First-principles data

r²SCAN predicts that Be2Ge2P3Sb (C2) has a cell volume of 307.8 Å³ and a number of atoms in the cell of 16.

HSE gives L12 tantalum trialuminide a unit-cell volume of 62.92 Å³ and a number of atoms in the cell of 4.

PET-OMAD-S (machine-learned potential) predicts that K2NaScF6 (I4/mmm) has a unit cell volume (20 atoms) of 304.4 Å³.

r²SCAN gives ZnGaAlO4 (Imma) a unit cell volume of 276.4 Å³, a number of formula units Z of 4 and a volume per atom of 9.870 Å³.

MACE-MPA-0 (machine-learned potential) predicts that CaInO2Br (C2/m) has a conventional cell volume (Z = 4) of 393.3 Å³.

r²SCAN gives Mg2Sn(CN2)N2 (P-3m1) a unit-cell volume of 87.20 Å³ and a number of formula units Z of 1.

r²SCAN0 predicts that Cs4Al2O4(O2) (C2) has a cell volume V (48 atoms) of 1019 Å³.

r²SCAN+D4 gives BiHg3Se4Cl (P63mc) a unit-cell volume (18 atoms) of 503.5 Å³.